First-principles data

GGA-PBEsol run on ScTiMn4 in No. 216 (remark: another spin order may be lower) finished: net moment = 1.48 μB/formula unit